Crystal  Space group  Method  Result
HgMg5Se4Te2  P3m1, #156  PET-OMat-S (machine-learned potential)  volume of the conventional unit cell (12 atoms) 359.3 Å³
Ba2Sc3Rh9  Immm  r²SCAN  volume of the conventional unit cell (Z = 2) 528.1 Å³
Li2SnTe3  Imm2, #44  HSE06  volume of the conventional unit cell (12 atoms) 389.2 Å³
TiMoN2  P-6m2, #187  PBE  volume of the conventional unit cell 39.96 Å³; number of atoms in the cell 4
Hf4TiN5  R-3m, #166  r²SCAN  volume of the conventional unit cell (hexagonal axes) 336.0 Å³; number of atoms in the cell 30
NiTcO3  R3c, #161  r²SCAN  volume of the conventional unit cell (hexagonal axes) 310.5 Å³; number of formula units Z 6
HfCo2  P63/mmc, #194  r²SCAN  volume of the conventional unit cell (Z = 4) 163.6 Å³
Sc5AlSb6  R3, #146  PBEsol  volume of the conventional unit cell (hexagonal axes, Z = 3) 1079 Å³
Zr4O  P63/mmc  r²SCAN  volume of the conventional unit cell (Z = 4) 383.6 Å³
Fe7Ni  I4/mmm  r²SCAN  volume of the conventional unit cell (16 atoms) 186.1 Å³
CaNi4B  P6/mmm  PBEsol  volume of the conventional unit cell (12 atoms) 144.5 Å³
Mo10Si6C  P-31m, #162  PET-MAD-S 1.6 (machine-learned potential)  volume of the conventional unit cell (Z = 1) 233.7 Å³
KNaThCl6  Cm, #8  MACE-MPA-0 (machine-learned potential)  volume of the conventional unit cell 697.6 Å³; number of formula units Z 2
NbMoSe4  P-6m2, #187  PBE+D3(BJ)  volume of the conventional unit cell 122.4 Å³; number of formula units Z 1
BN  P-6m2  rev-vdW-DF2  volume of the conventional unit cell 35.54 Å³; number of atoms in the cell 4
CsThIr3Ge3  P4/nmm, #129  r2SCAN+rVV10  volume of the conventional unit cell (16 atoms) 389.0 Å³